Calculations on In5P2AsSb2 (R3m) with MACE-MPA-0 (machine-learned potential) yield a cell volume V (hexagonal axes, 30 atoms) of 926.8 Å³.
With r2SCAN meta-GGA, we obtain for AlCsSiS4 (I-4, No. 82) a cell volume V (14 atoms) of 404.2 Å³.
Calculations on Ti2P (P-62m, No. 189) with r2SCAN meta-GGA yield a cell volume V of 132.2 Å³ and a number of atoms in the cell of 9.
Calculations on Au2BaSb2 (P21/m, No. 11) with r²SCAN+rVV10 yield a cell volume V (Z = 2) of 262.7 Å³.
Calculations on brizziite (NaSbO3) with r2SCAN meta-GGA yield a cell volume V (hexagonal axes) of 387.2 Å³, a number of formula units Z of 6 and a volume per atom of 12.91 Å³.
Calculations on Zn2HgNi (P4/mmm, No. 123) with PET-OMat-S (machine-learned potential) yield a cell volume V of 63.74 Å³, a number of atoms in the cell of 4 and a volume per atom of 15.94 Å³.
Calculations on δ-SnAu (P63/mmc, No. 194) with vdW-DF3-opt2 yield a cell volume V (Z = 2) of 93.16 Å³.
Calculations on Sr2AsBr (R-3m) with WC yield a cell volume V (hexagonal axes, Z = 3) of 385.2 Å³.
Calculations on Ti2TaRu6Al3 (P-3m1) with DFT (PBEsol) yield a cell volume V of 166.9 Å³, a number of formula units Z of 1 and a volume per atom of 13.91 Å³.
With DFT (PBE), we obtain for Ni3CoHf2Si4 (C222, No. 21) a cell volume V of 271.7 Å³, a number of atoms in the cell of 20 and a volume per atom of 13.59 Å³.
With PET-OMat-S (machine-learned potential), we obtain for AlPtW6 (Pm-3, No. 200) a cell volume V of 127.0 Å³ and a number of atoms in the cell of 8.
With r2SCAN meta-GGA, we obtain for Zn4Cu2Li3 (P-3m1, No. 164) a cell volume V (Z = 1) of 117.0 Å³.
With PET-OMat-S (machine-learned potential), we obtain for chalcopyrite GaAgTe2 a cell volume V of 507.6 Å³ and a number of formula units Z of 4.
With PET-OMat-S (machine-learned potential), we obtain for Sn3Ni2RhSc3 (P-62m, No. 189) a cell volume V of 165.4 Å³ and a number of formula units Z of 1.
With MACE-MPA-0 (machine-learned potential), we obtain for ZnSc3N (P63/m, No. 176) a cell volume V (10 atoms) of 176.4 Å³.
Calculations on AuCu3-type Sn3U with r2SCAN meta-GGA yield a cell volume V of 102.0 Å³ and a number of formula units Z of 1.